Simulation summary

Q: What does r²SCAN give for LiTi4S8 [C2/m]?
A: The E_hull is 0.0 meV per atom, the atomisation energy per atom is 4.94 eV/atom, the electronic DOS g(EF) is 0.41 per eV per atom, the bare Sommerfeld coefficient is 12.7 mJ/(mol K²) and the crystal density is 3.01 g/cm^3.

Task: estimate the r²SCAN result for BaAg4In2 [I4/mcm].
Answer: E_hull 31 meV per atom, atomisation energy per atom 2.87 eV/atom, electronic DOS g(EF) 0.46 per eV per atom, bare Sommerfeld coefficient 7.63 mJ/(mol K²) and crystal density 8.00 g/cm^3